{"formula": "orthorhombic La3Fe2Ga9", "sg": "#71", "xc": "r²SCAN", "volume per atom [Å^3/atom]": 19.6}
{"formula": "orthorhombic VCu", "sg": "#65", "xc": "PET-OMAD-S (machine-learned potential)", "volume per atom [Å^3/atom]": 12.3}
{"formula": "monoclinic Rh2Al9", "sg": "#14", "case": "T = 600 K", "xc": "r²SCAN", "remark": "metallic, and in good metals electrons carry most of the heat; the lattice part leaves out scattering by electrons, so may be too high", "phonon thermal conductivity (κph) [W/m-K]": 1.4, "isotopically pure lattice thermal conductivity [W/m-K]": 1.4, "lattice contribution to the thermal conductivity with 100 nm grains [W/m-K]": 1.2, "thermal diffusivity α (lattice only) [mm²/s]": 0.54, "CV [MJ/(m³ K)]": 2.52, "heat-capacity-weighted mean anharmonic linewidth relative to frequency (%)": 7.5}
{"formula": "hexagonal KLiS", "sg": "#194", "xc": "r2SCAN shifted to the HSE06 gap", "static index of refraction (electronic only)": 1.85, "high-frequency dielectric constant ε∞": 3.43, "index of refraction n for 589 nm light": 1.91, "long-wavelength Δn": 0.061, "refractive-index anisotropy at 589 nm": 0.078, "reciprocal dispersive power": 20}
{"formula": "orthorhombic ErSCl", "sg": "#59", "case": "T = 300 K", "xc": "r2SCAN+rVV10", "phonon thermal conductivity (κph) [W/m-K]": 5.6, "isotopically pure lattice thermal conductivity [W/m-K]": 5.7, "lattice contribution to the thermal conductivity with 100 nm grains [W/m-K]": 3.6, "thermal diffusivity α (lattice only) [mm²/s]": 3.7, "CV [MJ/(m³ K)]": 1.50, "heat-capacity-weighted mean anharmonic linewidth relative to frequency (%)": 1.5}
{"formula": "Ba2CuIrO6", "sg": "I4/m", "xc": "PBEsol+DMFT at 600 K", "magnetic-ion contribution to the states at the poorer edge of the DMFT gap (0 if there is no gap or a wide band sets it) [%]": 0.00}
{"formula": "hexagonal HoMnO3", "sg": "#185", "xc": "PBE+U", "formation energy per atom [eV atom⁻¹]": -2.98}
{"formula": "Sc3InAl", "sg": "Cmcm", "xc": "r²SCAN", "⟨V_Bader⟩(Sc) [Å3]": 15.4, "⟨V_Bader⟩(In) [Å3]": 31.5, "⟨V_Bader⟩(Al) [Å3]": 27.2}
{"formula": "Tl2Cd3Te4", "sg": "Pnma", "xc": "HSE06", "calculated electronic band gap [eV]": 1.61}
{"formula": "orthorhombic NiPtP", "sg": "#31", "xc": "r²SCAN", "real relative permittivity (n² − k²) at 633 nm": 1.6, "imaginary part of the dielectric function at 633 nm": 19}
{"formula": "triclinic IrV2S6", "sg": "#2", "case": "193Ir Mössbauer effect", "xc": "r2SCAN+rVV10", "isomer shift (IS) at the Ir site relative to Ir metal [mm/s]": -0.44}
{"formula": "Ca2PtAu3", "sg": "R-3m", "xc": "r2SCAN-L", "D(E) averaged from about 0.2 eV below to about 0.2 eV above EF [states/eV per atom]": 0.471}